First-principles data

We ran r2SCAN with HSE06 band edges on germanium-site nitrogen (NGe) in Ca₃Ge₄ [P6₃/m] (site 12i at 0.09 0.35 0.1, in the growth that favours it most) (remark: further charges may be stable) and found that its ΔHf (EF = E_VBM + Eg/2) is 1.91 eV.